Simulation summary

With r2SCAN, we obtain for FeCo2Ni (P3m1) (remark: another spin order may be lower) a magnetic moment of 6.90 μB/formula unit. Calculations on AuBa₂ (No. 12) with r2SCAN+rVV10 yield a net magnetic moment per formula unit of 0.10 μB. Calculations on Ca3Ga3N5 (P-1) with r2SCAN yield a net magnetic moment of 0.00 μB/formula unit. With LDA, we obtain for As₂Mn₃ (No. 12) (remark: other calculations of this phase find no net moment) a net moment per formula unit of 5.22 μB. With PBEsol, we obtain for CuLaMnP₂ (No. 22) (remark: another spin order may be lower) a magnetic moment per formula unit of 1.68 μB. With r2SCAN, we obtain for Pr4Y3Ni3 (P63mc) (remark: 4f moments left out) a magnetic moment per formula unit of 0.00 μB. Calculations on Cu₂HfSe₅Sr₂ (No. 12) with r2SCAN+rVV10 yield a net magnetic moment per formula unit of 0.00 μB. With r2SCAN, we obtain for Fe3PtPdNi (Pm) (remark: another spin order may be lower) a net magnetic moment of 10.39 μB per formula unit. With r2SCAN+rVV10, we obtain for MoP3S2 (P-3m1) a net magnetic moment of 0.00 μB per formula unit. Calculations on Ba₂H₂KN (No. 164) with r2SCAN+rVV10 yield a total magnetic moment of 0.00 μB per formula unit. Calculations on CdO₈PbSe₂ (No. 150) with r2SCAN yield a net magnetic moment of 0.00 μB/formula unit. Calculations on MnNiPtZn (No. 119) with r2SCAN yield a net magnetic moment per formula unit of 0.00 μB. Calculations on Al₅MoRh₄ (No. 123) with LDA (VWN) yield a net moment per formula unit of 0.01 μB. With r2SCAN+rVV10, we obtain for CuBSe2 (Pna21) a magnetic moment of 0.00 μB per formula unit. Calculations on Ca₂O₆Sr (No. 139) with r2SCAN yield a total magnetic moment of 0.00 μB/formula unit. Calculations on FeO₄RbSi (No. 33) with r2SCAN yield a net magnetic moment of 0.00 μB/formula unit. With LDA, we obtain for Fe3PtNi2 (Cmmm) (remark: another spin order may be lower) a total magnetic moment of 9.32 μB per formula unit. With r2SCAN+rVV10, we obtain for cesium astatide (No. 221) a total magnetic moment per formula unit of 0.00 μB. Calculations on In₂SeSn (No. 160) with r2SCAN+rVV10 yield a total magnetic moment of 0.00 μB/formula unit. With r2SCAN+rVV10, we obtain for Co2CrO6 (P-31m) (remark: the magnetic order is undecided) a total magnetic moment of 0.00 μB/formula unit. With r2SCAN, we obtain for N₂SrTa (No. 166) a net moment per formula unit of 0.00 μB. Calculations on ZrFe2Cu (R3m) with r2SCAN yield a magnetic moment of 3.9 μB per formula unit. With HSE06, we obtain for TaNbO4 (I41md) a net magnetic moment of 0.00 μB/formula unit. With r2SCAN, we obtain for PbMg(TeO3)2 (R-3) a net magnetic moment per formula unit of 0.00 μB.